PbBaSe$_2$ (#25); r²SCAN+rVV10; volume 32.9 Å³ per atom
melt-quenched amorphous Sb$_{18}$Te$_{31}$Se$_{51}$; r²SCAN+rVV10 (remark: a learned potential made the glass; this method failed its lab check; its conductivities tend to be low); Allen-Feldman thermal conductivity (100 K) 0.143 W/(m K); Allen-Feldman thermal conductivity (150 K) 0.149 W/(m K); Allen-Feldman thermal conductivity (200 K) 0.152 W/(m K); Allen-Feldman thermal conductivity (250 K) 0.153 W/(m K); Allen-Feldman thermal conductivity (400 K) 0.155 W/(m K); Allen-Feldman thermal conductivity (500 K) 0.155 W/(m K)
(101)-oriented melilite-type FeBa$_2$Ge$_2$O$_7$ surface, top layer O, then Ba, 2 O, Ge and FeO, from the bulk band edges; r²SCAN+U; surface electron affinity 1.83 eV
Ti3Co5Al2 (P4/mmm), +2.4% biaxial strain in the (001) plane; PBEsol+DMFT; theoretical band gap 0.00 eV
WZnO2 (R-3m); DFT-PBEsol; density of states within about 0.2 eV of the Fermi level 0.426 states/eV per atom; mean Fermi velocity 5.746 10⁵ m/s
Cu$_7$Mn (#12); DFT-r2SCAN; volume 11.8 Å³ per atom
NbTa$_2$U$_3$C$_6$ (#12); DFT-r2SCAN; resistivity times mean free path along worst axis 30.8 ×10⁻¹⁶ Ω m²
SrAg2Al (P63/mmc); DFT-r2SCAN; nearest neighbours (Ag–Al) 2.69 Å; nearest neighbours (Sr–Ag) 3.23 Å